When cubic SnC7 (P-43m) is calculated with PET-OMAD-S+D3(BJ) (machine-learned potential), the conventional cell volume is 62.85 Å³ and the number of atoms in the cell is 8. When tetragonal TiPd6Bi (P4/mmm) is calculated with r2SCAN meta-GGA, the conventional cell volume (8 atoms) is 128.6 Å³. When orthorhombic BaNiAs (Pnma) is calculated with DFT (PBEsol), the conventional cell volume (Z = 4) is 281.8 Å³. We ran r²SCAN+rVV10 on Fe4Ni5 (I4/mmm) and found that its conventional cell volume is 199.0 Å³, its number of atoms in the cell is 18 and its volume per atom is 11.06 Å³. We ran PET-OMat-S (machine-learned potential) on cubic NbCo2Zn (Fm-3m) and found that its conventional cell volume (Z = 4) is 208.4 Å³. When orthorhombic MnNi (Pnma) is calculated with r2SCAN meta-GGA, the conventional cell volume is 95.36 Å³ and the number of atoms in the cell is 8. We ran rVV10 on FeCl4 (I-42m) and found that its conventional cell volume is 253.7 Å³ and its number of atoms in the cell is 10. We ran r2SCAN meta-GGA on cubic Y3BBr3 (I4_132) and found that its conventional cell volume (56 atoms) is 1416 Å³ and its volume per atom is 25.28 Å³. We ran r²SCAN+U on monoclinic Sr2MnNpO6 (P2_1/c) and found that its conventional cell volume (Z = 2) is 279.4 Å³. We ran DFT (PBE) on Gd4Ir3 (I-43d) and found that its conventional cell volume is 649.9 Å³, its number of formula units Z is 4 and its volume per atom is 23.21 Å³. When Ba2AgAuO4 (C2/m) is calculated with vdW-DF, the conventional cell volume (Z = 2) is 309.3 Å³. When monoclinic SrBiNbO5 (P2_1/c) is calculated with r2SCAN meta-GGA, the conventional cell volume (32 atoms) is 522.6 Å³. When hexagonal FrHg3F9 (P6/mmm) is calculated with r2SCAN meta-GGA, the conventional cell volume (Z = 1) is 252.3 Å³ and the volume per atom is 19.41 Å³. We ran r²SCAN+D3(BJ)-ATM on orthorhombic SrYAgSeTe2 (Cmcm) and found that its conventional cell volume (Z = 4) is 685.7 Å³. When cubic cesium silicofluoride (Fm-3m) is calculated with r2SCAN meta-GGA, the conventional cell volume (36 atoms) is 701.3 Å³ and the volume per atom is 19.48 Å³. We ran HSEsol on rhombohedral InSbTe3 (R3m) and found that its conventional cell volume (hexagonal axes) is 513.1 Å³ and its number of formula units Z is 3. When Pt2AgZn (P4/mmm) is calculated with BLYP, the conventional cell volume (4 atoms) is 66.56 Å³. We ran r2SCAN meta-GGA on Zn4BeO5 (P21) and found that its conventional cell volume (20 atoms) is 211.8 Å³. We ran r²SCAN+rVV10 on tetragonal SrSnP (P4/nmm) and found that its conventional cell volume (Z = 2) is 169.7 Å³. We ran PET-OMat-S (machine-learned potential) on high quartz (silicon(IV) oxide) and found that its conventional cell volume is 126.2 Å³ and its number of atoms in the cell is 9. We ran DFT (PBE) on MgCu2-type ZrZn2 and found that its conventional cell volume (Z = 8) is 405.7 Å³ and its volume per atom is 16.90 Å³. We ran PET-OMat-S (machine-learned potential) on RuIr2Si2 (P-3m1) and found that its conventional cell volume (5 atoms) is 71.57 Å³. When hexagonal molybdenum mononitride (P6_3/mmc) is calculated with r²SCAN+D3(BJ)-ATM, the conventional cell volume is 79.45 Å³ and the number of formula units Z is 4. When tetragonal CuPt4Ni3 (I4/mmm) is calculated with r²SCAN+rVV10, the conventional cell volume (16 atoms) is 208.9 Å³.